First-principles data

1. monoclinic BaB₂S₄ in #9: r2SCAN+rVV10 computed E_g 2.92 eV
2. orthorhombic Sr₄Bi₂S in #64: HSE06+SOC thermopower S (undoped, c direction, 300 K) -901 μV/K, thermopower S (undoped, c direction, 600 K) -479 μV/K, thermopower S (undoped, c direction, 900 K) -342 μV/K
3. monoclinic TaNb₃As₂P₂ in #8, -3.6% (001) biaxial strain, out-of-plane dimension fixed: r²SCAN E(ε) − E(0) 61.47 meV atom⁻¹, mean in-plane stress σ_∥ (positive = tensile) -17.75 GPa
4. triclinic Ta₂Nb₆W in #2: r²SCAN single-crystal elastic constant C44 43.5 GPa, single-crystal elastic constant C55 54.7 GPa, single-crystal elastic constant C66 54.8 GPa, single-crystal elastic constant C14 -1.2 GPa, single-crystal elastic constant C15 1.7 GPa, single-crystal elastic constant C16 -0.9 GPa
5. orthorhombic BaF₂ in #62, n-type carriers: HSE06+SOC peak relaxation-time-normalized power factor at 300 K 5.9 ×10¹⁰ W/(m K² s), peak relaxation-time-normalized power factor at 600 K 17 ×10¹⁰ W/(m K² s), peak relaxation-time-normalized power factor at 900 K 30 ×10¹⁰ W/(m K² s)
6. tetragonal AuScTe₂ in #122: SevenNet-l3i5 (machine-learned potential) Hill-averaged shear modulus G_H 5.88 GPa, Hill-averaged Young's modulus 16.99 GPa, elastic stiffness constant C11 56.31 GPa, elastic stiffness constant C12 48.10 GPa, elastic stiffness constant C13 47.49 GPa, elastic stiffness constant C33 55.07 GPa
7. monoclinic BaSc₆Te₈ in #10: r²SCAN enthalpy of formation -1.44 eV/atom
8. monoclinic AgSbS₂ in #15, missing Ag atom (v_{Ag}), Wyckoff site 4e at 0, 0.49, 0.25, growth conditions giving the lowest defect formation energy: r2SCAN with HSE06 band edges defect formation energy of the +1 charge state for E_F at the valence band edge 0.85 eV, defect formation energy of the -1 charge state for E_F at the valence band edge 1.22 eV
9. monoclinic Mg₃Al₁₄O₂₄ in #8: r2SCAN shifted to the HSE06 gap direct absorption edge (α = 1 μm⁻¹) 7.04 eV, computed absorption onset relative to the band gap 0.61 eV, direct absorption edge (α = 10 μm⁻¹) 7.89 eV, direct absorption coefficient at 589 nm 0.00 per μm, ideal solar conversion efficiency of a 0.5 micron thick PV cell without phonon-assisted absorption 0.0 %
10. Ti4NbIr5 in P4/mmm: r²SCAN electric field gradient V_zz at Nb -1.07 ×10²¹ V/m², EFG asymmetry (Nb) 0.00, absolute value of the nuclear quadrupole coupling constant of niobium 8.27 MHz, highest nuclear quadrupole resonance frequency of niobium 1.38 MHz
11. TlIn3Br4 in Cmmm: r2SCAN+rVV10 m_e*[100] 0.29 m0, electron effective mass along c 0.30 m0, electron effective mass along the b axis 0.31 m0
12. La4Al2O9 in P21/c, F on O's site, site 4e at 0.43 0 0.11, in the growth that favours it most: r2SCAN with HSE06 band edges (remark: further charges may be stable) defect formation energy E^f for a mid-gap Fermi level -1.15 eV
13. monoclinic Na₇BiMg₂HgTeO₁₂ in #3, temperature: 300: Boltzmann equation in the hybrid HSE06 average lattice thermal conductivity at 300 K from the Boltzmann transport equation (HSE06) 2.08 W/(m·K), smallest eigenvalue of κ_lat (HSE06, phonon BTE, T = 300 K) 1.74 W/(m·K), max-to-min anisotropy ratio of the phonon thermal conductivity at 300 K from HSE06 BTE calculations 1.40, mode-averaged relative phonon linewidth ⟨Γ/ω⟩ (HSE06 + BTE, 300 K) 3.34 %, fractional contribution of the wave-like channel to κ_ph at T = 300 K (BTE, HSE06 force constants) 21.24 %
14. NaTlPuF6 in P-31c: r2SCAN+U Tl 6s electron count per atom (filled states) 1.9, mean energy of the filled thallium 6s states measured from the valence band edge -1.89 eV, Tl 6p electron count per atom (filled states) 0.3, mean energy of the filled thallium 6p states measured from the valence band edge -3.38 eV, Pu 6d electron count per atom (filled states) 1.2, mean energy of the filled plutonium 6d states measured from the valence band edge -3.77 eV
15. monoclinic GdBiO₄ in #14: r²SCAN electron density-of-states effective mass 0.44 m0, effective conduction band density of states (300 K) 7.4e+18 cm⁻³, energy separation to the next conduction band of the same spin 1.26 eV, effective mass of holes 5.4 m0, m_dh* 7.9 m0, N_V (300 K) 5.5e+20 cm⁻³
16. monoclinic K₃AgF₆ in #14: r²SCAN (remark: has imaginary modes) phonon ω_min (imaginary modes negative) -29 cm^-1, ω_max 470 cm^-1, maximum ω_LO(Γ) 470 cm^-1
17. Pb4HgZnTe6 in P3m1: optB88-vdW m_e* 0.10 m0
18. monoclinic RhPd₃Sb₈ in #10, (110) facet: r2SCAN+rVV10 work function φ 4.81 eV
19. orthorhombic Y₆Rh₅Ga in #71: r²SCAN single-crystal elastic constant C11 154 GPa, single-crystal elastic constant C12 84.3 GPa, single-crystal elastic constant C13 80.4 GPa, single-crystal elastic constant C22 155 GPa, single-crystal elastic constant C23 81.8 GPa, single-crystal elastic constant C33 158 GPa
20. amorphous Zr62Ni38: r²SCAN (remark: a learned potential made the glass) specific electrical resistance at 300 K (Kubo-Greenwood) 170 micro-ohm cm
21. Sr2SnBr8 in C2/m: GGA-PBEsol (remark: doubtful) m_e* 0.69 m0
22. aurivilliusite (Hg₂OI): r2SCAN+rVV10 energy separation between the two highest valence bands 0.13 eV
23. orthorhombic Ba₆AgZn₅ in #65: r²SCAN (remark: metallic, and in good metals electrons carry most of the heat) ratio of bulk modulus to shear modulus 1.59, longitudinal speed of sound 2.89 km/s, v_t 1.69 km/s, average acoustic velocity 1.87 km/s, characteristic Debye temperature Θ 172 K, minimum lattice thermal conductivity κ_min 0.33 W/(m·K)
24. hexagonal Hf₆FeZn₂ in #189: r²SCAN (remark: metallic, and in good metals electrons carry most of the heat) characteristic Debye temperature Θ 238 K, minimum lattice thermal conductivity κ_min 0.59 W/(m·K)